Calculated properties

We ran HSE06 on FrPbAs in R3m, rhombohedral and found that its computed direct band gap is 0.93 eV, its computed energy gap including spin-orbit interaction is 0.41 eV and its computed spin-orbit-corrected direct band-gap energy is 0.45 eV.